Within DD-RSH-CAM, Sb on Ge's site in Bi4Ge3O12 (I-43d) is found to have a transition level (+1/−1) above Ev of 3.60 eV and a transition level (+1/−1) below Ec of 2.49 eV.

NaZnAs (P4/nmm, No. 129) was studied in HSE06, where its net magnetization equals 0.0 Bohr magnetons per atom.